Within r2SCAN, perovskite barium metastannate is found to have a density of 7.16 g/cm³, an energy above competing phases of -36 meV/atom and a cohesive energy of 5.23 eV/atom. Experimentally, it has a density of 7.24 g/cm³ (cubic, 298 K).
Cu2HgSnTe4 in Pnma was studied in PBEsol, where its density equals 6.81 g/cm³, its energy above competing phases equals 62 meV/atom and its states at Fermi level equals 0.07 per eV per atom. As measured, Cu2HgSnTe4 (tetragonal, I-42m) has a density of 6.81 g/cm³ (calculated from X-ray cell).
Within PBEsol, hexagonal potassium lanthanum tetrafluoride in P-6 is found to have a density of 4.62 g/cm³.
CoRh3Pt2 in C2/m was studied in r2SCAN, where its density equals 15 g/cm³.